Simulation summary

We ran r2SCAN+rVV10 on Au(111)/HfO2(−111) (baddeleyite structure) and found that its equilibrium interfacial distance d0 is 2.09 angstrom.

We ran r2SCAN+rVV10 on V(110)/Hf-terminated SrHfO3(010) (orthorhombic perovskite type) and found that its equilibrium interfacial distance d0 is 1.45 angstrom.